First-principles data

## Co2 Pd1 Si6 (P-3m1, trigonal)
DFT (LDA) results
unit cell volume: 119.7 Å³
number of formula units Z: 1
volume per atom: 13.31 Å³

## CoSc2O4 (P4122)
r2SCAN+U results
unit cell volume (Z = 4): 332.4 Å³
volume per atom: 11.87 Å³

## Ag2 Al2 S1 Te3 (P1, triclinic)
DFT-HSE06 results
unit cell volume: 225.4 Å³
number of formula units Z: 1

## BaSrZr2S6 (P-6m2)
DFT-PBE results
unit cell volume: 252.9 Å³
number of formula units Z: 1
volume per atom: 25.29 Å³

## Pm3 S4 Y2 (P-3m1, trigonal)
r2SCAN+rVV10 results
unit cell volume (Z = 1): 216.5 Å³

## Ta3Bi5 (P4/mmm)
r2SCAN+rVV10 results
unit cell volume (8 atoms): 225.4 Å³

## lime (calcia)
PET-MAD-S 1.6 (machine-learned potential) results
unit cell volume (8 atoms): 110.5 Å³
volume per atom: 13.81 Å³

## zinc(II) sulfide (P3m1, trigonal)
Stillinger-Weber (force field) results
unit cell volume (Z = 14): 553.0 Å³
volume per atom: 19.75 Å³

## Eu1 Pt1 Si2 (Cmcm, orthorhombic)
DFT-r2SCAN results
unit cell volume: 306.1 Å³
number of atoms in the cell: 16
volume per atom: 19.13 Å³

## Al5 Ga1 P5 Sb1 (P3m1, trigonal)
PET-OMat-S (machine-learned potential) results
unit cell volume (Z = 1): 266.3 Å³

## tetragonal YOF (P4/nmm)
PBEsol+U results
unit cell volume (6 atoms): 78.74 Å³
volume per atom: 13.12 Å³

## Cd2 Mg1 O6 Zn3 (P31m, trigonal)
DFT-r2SCAN results
unit cell volume: 158.0 Å³
number of formula units Z: 1